Simulation summary

When Cs3AuO (caesium auride oxide) (space group No. 194) is calculated with r2SCAN meta-GGA, the cell volume (Z = 2) is 377.9 Å³ and the volume per atom is 37.79 Å³.
When AlTeI (space group No. 62) is calculated with HSE06 hybrid DFT, the cell volume (Z = 4) is 477.1 Å³.
When ZrPt3Si2 (space group C2/m) is calculated with r2SCAN meta-GGA, the cell volume is 578.2 Å³ and the number of formula units Z is 6.
We ran RPBE on zircon-type terbium(III) phosphate and found that its cell volume (24 atoms) is 307.9 Å³.
When MnV2O6 (manganese(II) metavanadate) (space group No. 5) is calculated with r2SCAN+U, the cell volume is 313.6 Å³ and the number of atoms in the cell is 18.
When IrMoO5 (space group No. 139) is calculated with r2SCAN+rVV10, the cell volume (Z = 4) is 379.7 Å³ and the volume per atom is 13.56 Å³.
We ran DFT (PBEsol) on LaRhGa (space group No. 129) and found that its cell volume is 130.0 Å³ and its number of formula units Z is 2.
When Np3Zr3Ru4Bi2 (space group P4/mmm) is calculated with DFT (PBE), the cell volume is 254.2 Å³ and the number of formula units Z is 1.
We ran PET-OMat-S (machine-learned potential) on TiIr2Cu (space group No. 123) and found that its cell volume (Z = 1) is 55.97 Å³.
We ran MEAM (force field) on Mo (molybdenum) and found that its cell volume is 31.15 Å³, its number of atoms in the cell is 2 and its volume per atom is 15.58 Å³.
When Li3Cd28VSe32 (space group P-42m) is calculated with r2SCAN meta-GGA, the cell volume is 1811 Å³, the number of formula units Z is 1 and the volume per atom is 28.29 Å³.
We ran optB88-vdW on cubic SrSnO3 (space group Pm-3m) and found that its cell volume is 70.11 Å³ and its number of formula units Z is 1.
When SnMgTe2 (space group No. 187) is calculated with DFT-LDA, the cell volume (Z = 2) is 300.9 Å³.
When zinc-blende strontium monoxide is calculated with r2SCAN meta-GGA, the cell volume is 174.1 Å³, the number of atoms in the cell is 8 and the volume per atom is 21.77 Å³.
When W4AlC2As (space group No. 187) is calculated with r2SCAN meta-GGA, the cell volume (Z = 1) is 107.2 Å³ and the volume per atom is 13.39 Å³.
When ZrGeSi2O8 (space group No. 12) is calculated with DFT (PBEsol), the cell volume is 226.1 Å³, the number of atoms in the cell is 24 and the volume per atom is 9.421 Å³.
When NaLiMnTe2 (space group P3m1) is calculated with r2SCAN+rVV10, the cell volume (5 atoms) is 133.1 Å³.
We ran r2SCAN meta-GGA on In3Zr9N10 (space group No. 166) and found that its cell volume (hexagonal axes, Z = 3) is 928.6 Å³.
When SrCuPuSe3 (space group No. 63) is calculated with r2SCAN+rVV10, the cell volume (24 atoms) is 597.6 Å³.
When BaFe2O4 (barium monoferrite) (space group No. 36) is calculated with r2SCAN+U, the cell volume (Z = 8) is 872.5 Å³.
When Ca2La4CoNi3 (space group No. 8) is calculated with r2SCAN+SOC, the cell volume is 530.8 Å³ and the number of atoms in the cell is 20.
We ran EAM (force field) on ZrTa6 (space group R-3) and found that its cell volume (hexagonal axes) is 390.8 Å³ and its number of formula units Z is 3.
When ordered Ba0.5Ca0.5F2 (space group No. 141) is calculated with r2SCAN meta-GGA, the cell volume is 395.5 Å³ and the number of atoms in the cell is 24.
We ran r2SCAN+U on Mn3VF8 (space group No. 3) and found that its cell volume is 153.8 Å³, its number of atoms in the cell is 12 and its volume per atom is 12.82 Å³.
We ran r2SCAN+rVV10 on WCuNi2 (space group No. 119) and found that its cell volume is 94.63 Å³, its number of formula units Z is 2 and its volume per atom is 11.83 Å³.
We ran DFT (PBEsol) on Na4ZnP2 (space group R-3m) and found that its cell volume (hexagonal axes) is 517.5 Å³ and its number of atoms in the cell is 21.
When MgV2O6 (magnesium metavanadate) (space group No. 15) is calculated with SevenNet-l3i5 (machine-learned potential), the cell volume is 517.0 Å³, the number of formula units Z is 4 and the volume per atom is 14.36 Å³.
We ran r2SCAN meta-GGA on La2C2N4ClF (space group No. 6) and found that its cell volume (10 atoms) is 152.8 Å³.
We ran r2SCAN meta-GGA on KIn(OH)4 (space group No. 5) and found that its cell volume (Z = 2) is 203.8 Å³.
We ran DFT (PBE) on alpha-zirconium (space group No. 194) and found that its cell volume is 46.82 Å³ and its number of atoms in the cell is 2.
When LaPd2Ga (space group No. 62) is calculated with r2SCAN meta-GGA, the cell volume (16 atoms) is 317.6 Å³.
When Ni2Mn3O6 (space group No. 5) is calculated with r2SCAN+U, the cell volume is 232.5 Å³, the number of formula units Z is 2 and the volume per atom is 10.57 Å³.